SCAN run on Sn₂Pb₃Ge₅ in #119 finished: unit cell volume (20 atoms) = 611.6 Å³